- GaBe<sub>2</sub>CuS<sub>4</sub> (No. 121): r2SCAN mean electron mass 0.63 electron masses
- CaPb<sub>2</sub>B<sub>6</sub>O<sub>12</sub> (No. 148), -2.25% (0001) biaxial strain: revM11 computed smallest direct gap 10.69 eV
- NiLaAs<sub>2</sub> (No. 63): r2SCAN mean Bader basin volume (La) 21.5 Å³, mean Bader basin volume (Ni) 13.2 Å³, mean Bader basin volume (As) 22.1 Å³
- baddeleyite-type hafnium(IV) oxide, complex of Lu substituting for Hf and Mg substituting for Hf: r2SCAN metastable transition level above valence band (-2/-3) 0.70 eV
- MgEu<sub>3</sub>Se<sub>2</sub>Te<sub>2</sub> (No. 160): PET-OMat-S (machine-learned potential) bulk modulus 41 GPa
- SnRa (No. 63): r2SCAN volume 43.0 Å³ per atom
- InGaZnO4 (P2/m), vacancy of O next to a vacancy of Zn, an ordered alloy: HSE06 (remark: at or just beyond a band edge in HSE06) transition level above valence band (0/-2) 3.18 eV, transition level below conduction band (0/-2) -0.19 eV
- RuNiCsCl<sub>6</sub> (No. 149): r2SCAN+U+rVV10 hole mass (in the ab plane) 9.8 m_e, hole mass (along c) 45 m_e
- RuHf<sub>6</sub>Sb<sub>2</sub> (No. 189): r2SCAN states at the Fermi level per eV per atom of its element (Hf 5d) 0.75, states at the Fermi level per eV per atom of its element (Ru 4d) 0.58, states at the Fermi level per eV per atom of its element (Sb 5s) 0.007, states at the Fermi level per eV per atom of its element (Sb 5p) 0.056
- BiNiLa (No. 216), (111) surface plane, outermost layer Bi, subsurface Ni, from the bulk band edges: r2SCAN surface electron affinity 4.46 eV
- CaKRbH<sub>4</sub> (No. 107): PBEsol volume 19.8 Å³ per atom
- TmMgInBr6 (P-31c): r2SCAN+rVV10 shifted to the HSE06 gap refractive index at long wavelengths 1.94, electronic permittivity 3.76, refractive index at 589 nm 2.01, birefringence at long wavelengths 0.006, birefringence at 589 nm 0.010, Abbe number 18
- Al<sub>4</sub>AuBa<sub>2</sub>Ge<sub>3</sub> (No. 115): r2SCAN mean Bader basin volume (Ba) 25.9 Å³, mean Bader basin volume (Au) 31.7 Å³, mean Bader basin volume (Al) 12.4 Å³, mean Bader basin volume (Ge) 31.6 Å³
- Hf2VS4Te2 (C2/m), sheet, 1 layer: LDA spin polarisation near the Fermi level 77.38 %, largest spin moment on one atom 1.346 μB
- TaNb4W4 (I4/mmm): r2SCAN width of hyperbolic range 0.00 eV, mean interband ε2 from 800 to 2500 nm 39
- Cu<sub>3</sub>Ba (No. 166): the learned potential PET-MAD, at its own relaxed structure and not DFT's volume in a learned potential, at its own relaxed structure 21.23 Å³ per atom, formation energy in a learned potential, at its own relaxed structures -0.039 eV per atom, energy above rivals in a learned potential, at its own relaxed structures -3 meV per atom
- In<sub>2</sub>FeTeO<sub>8</sub> (No. 65), at T = 300 K: r2SCAN+U cubic forces at classical thermal displacements percent of harmonic 16, four phonon percent of heat carrying phonons scattering 7, tunnelling percent of conductivity 4
- Mg13Ag3 (P-6m2): r2SCAN bulk modulus 49 GPa
- Nd4PdO7 (P-1), (122) surface: r2SCAN (remark: perhaps lowered by a distortion) surface energy 1.15 J/m²
- K<sub>0.5</sub>Ag<sub>0.5</sub>Ta<sub>0.75</sub>Sb<sub>0.25</sub>O<sub>3</sub>/La<sub>0.5</sub>Bi<sub>0.5</sub>Ga<sub>0.75</sub>Sc<sub>0.25</sub>O<sub>3</sub>, (001) orientation, at the in-plane lattice constant of SrTiO<sub>3</sub>: a dielectric-dependent hybrid + SOC hole barrier from the first layer into the second -0.672 eV, computed first layer's gap 3.813 eV, computed second layer's gap 3.938 eV
- AuSrAs (No. 187), +1.6% (0001) biaxial strain: r2SCAN density of states within about 0.2 eV of the Fermi level 0.033 states/eV per atom, energy relative to the unstrained cell 7.206 meV/atom, mean in-plane stress, positive in tension 2.878 GPa
- CrMgSb (No. 129): r2SCAN+rVV10 density 5.26 g/cm³, energy above competing phases 29 meV/atom, cohesive energy 3.06 eV/atom, states at Fermi level 0.07 per eV per atom
- SnGeSiO<sub>6</sub> (No. 149), -4.5% (0001) biaxial strain: HSE06 lowest optical phonon at the zone centre (negative if imaginary) 235.2 cm⁻¹
- Sn<sub>0.11</sub>Ge<sub>0.32</sub>Te<sub>0.28</sub>Se<sub>0.29</sub> glass: r2SCAN+rVV10 (remark: a learned potential made the glass) harmonic heat capacity (100 K) 0.200 J/(g K), harmonic heat capacity (150 K) 0.229 J/(g K), harmonic heat capacity (200 K) 0.242 J/(g K), harmonic heat capacity (250 K) 0.249 J/(g K), harmonic heat capacity (300 K) 0.253 J/(g K), harmonic heat capacity (400 K) 0.257 J/(g K)
- chalcopyrite SnBeP<sub>2</sub>, neutral Sn vacancy, Sn-rich: r2SCAN (remark: ends as P on Sn's site beside a vacancy of P) change of net moment 0.0 μB
- NaAs<sub>4</sub>O<sub>6</sub>Br (No. 62): r2SCAN+rVV10 nearest neighbours (As–O) 1.78 Å, nearest neighbours (Na–O) 2.47 Å, nearest neighbours (Na–Br) 3.06 Å
- Ce2MnNa3Se6 (#12): r2SCAN+rVV10 field gradient Vzz (Mn) 0.38 ×10²¹ V/m², field gradient's asymmetry (Mn) 0.17, quadrupole coupling size (Mn) 3.04 MHz, highest NQR line (Mn) 0.908 MHz
- MgTi<sub>2</sub>Hf (No. 123): r2SCAN energy of formation 0.17 eV per atom
- CoFe<sub>2</sub> (No. 65): r2SCAN rms displacement along one axis at 0 K (Fe) 0.037 Å, rms displacement along one axis at 0 K (Co) 0.037 Å
- CuErS<sub>2</sub> (No. 62), Ni substituting for Cu: r2SCAN with HSE06 band edges emission width at 300 K (hole capture at charge -1) 0.33 eV
- Ca2CuZn3Ga4 (P-4m2): r2SCAN states at the Fermi level per eV per atom of its element (Ca 3d) 0.39, states at the Fermi level per eV per atom of its element (Cu 3d) 0.14, states at the Fermi level per eV per atom of its element (Zn 3d) 0.015, states at the Fermi level per eV per atom of its element (Ga 4s) 0.053, states at the Fermi level per eV per atom of its element (Ga 4p) 0.51
- SiAlMgBO<sub>x</sub>N<sub>y</sub> glass (Si:Al:Mg:B = 61:15:13:11, O:N = 39:61): r2SCAN+rVV10 (remark: a learned potential made the glass) electronic dielectric constant 3.36, static dielectric constant 7.51